Calculated properties

| Formula | Symmetry | Functional | Result |
|---|---|---|---|
| MgCr2O6 | Amm2 | r2SCAN+U | vibrational entropy (50 K) 15.3 J/(mol K); vibrational entropy (100 K) 43.2 J/(mol K); vibrational entropy (200 K) 104.4 J/(mol K); vibrational entropy (298 K) 159.3 J/(mol K); vibrational entropy (600 K) 285.3 J/(mol K); vibrational entropy (1000 K) 392.4 J/(mol K) |
| Fe3Cu | Pmm2 | PBEsol+DMFT | electronic heat capacity coefficient γ 82.20 mJ/(mol K²) |
| ScTiCu4Sn2 | P4/mmm | r2SCAN meta-GGA | energy above hull 117 meV/atom; cohesive energy 4.05 eV/atom; states at Fermi level 0.37 per eV per atom; unenhanced Sommerfeld coefficient 6.96 mJ/(mol K²); density 7.76 g/cm³; formation energy with spin-orbit coupling -0.201 eV/atom |
| BaSr2Zn9 | R-3m | r2SCAN meta-GGA | energy above hull 72 meV/atom; cohesive energy 1.75 eV/atom; states at Fermi level 0.44 per eV per atom; unenhanced Sommerfeld coefficient 12.5 mJ/(mol K²); density 5.95 g/cm³ |
| solid NiBi | - | r2SCAN meta-GGA | volume change on forming from the elements -18.82 %; heat of formation 4.54 kJ/mol; energy above competing phases 4.54 kJ/mol; Young's modulus 110.900 GPa; bulk modulus 101.7 GPa; shear modulus 42.1 GPa |
| YCu3Ti4O12 | Im-3 | r2SCAN+U | energy above hull 35 meV/atom; states at Fermi level 0.28 per eV per atom; unenhanced Sommerfeld coefficient 13.4 mJ/(mol K²); density 5.41 g/cm³ |
| Y2Cu2Ge3 | Cmcm | r2SCAN meta-GGA | energy above hull 12 meV/atom; cohesive energy 4.63 eV/atom; states at Fermi level 0.22 per eV per atom; unenhanced Sommerfeld coefficient 3.57 mJ/(mol K²); density 6.83 g/cm³ |
| RhCu8Zn6 | R-3 | r2SCAN meta-GGA | energy above hull 106 meV/atom; cohesive energy 3.09 eV/atom; states at Fermi level 0.36 per eV per atom; unenhanced Sommerfeld coefficient 12.6 mJ/(mol K²); density 8.61 g/cm³ |
| Ba2CaWO6 | I4/m | PET-OMAD-S (machine-learned potential) | entropy at 298.15 K 260.2 J/(mol K) |
| Sn7C | P-43m | r2SCAN meta-GGA | heat capacity at constant pressure at 300 K 189.12 J/(mol K); entropy at 298.15 K 318.48 J/(mol K) |
| LaTiNbGe2 | I-4m2 | r2SCAN meta-GGA | energy above hull 69 meV/atom; cohesive energy 5.27 eV/atom; states at Fermi level 0.57 per eV per atom; unenhanced Sommerfeld coefficient 6.70 mJ/(mol K²); density 6.79 g/cm³ |
| ScMn4As2 | P4_2/mnm | r2SCAN meta-GGA | energy above hull 105 meV/atom; cohesive energy 3.75 eV/atom; states at Fermi level 0.48 per eV per atom; unenhanced Sommerfeld coefficient 7.91 mJ/(mol K²); density 6.37 g/cm³ |